First-principles data

Within r²SCAN, an isolated Mo impurity in cubic LaIrSi (space group P2$_1$3) (remark: it replaces Si) is found to have an enthalpy of solution at saturation of 1.77 eV and a solute relaxation volume of 8.0 Å³ per solute atom.

tetragonal HfNi$_4$Be$_2$Si$_2$ (space group P4/mmm) was studied in r²SCAN, where its ΔE$_f$ equals -0.60 eV per atom.

tetragonal CeNi$_2$B$_2$C (space group I4/mmm) was studied in r²SCAN, where its size of the B NMR quadrupolar coupling C$_Q$ equals 1.09 MHz, its position of the highest-frequency peak in the boron NQR spectrum equals 0.543 MHz, its carbon electric field gradient (V$_{zz}$) equals -1.70 ×10²¹ V/m² and its C quadrupolar asymmetry parameter η$_Q$ equals 0.00.

trigonal GeSi$_{10}$C$_5$ (space group P3m1) (at 12 GPa) was studied in SevenNet-0 (machine-learned potential), where its cell volume per atom equals 12.0 Å³/atom.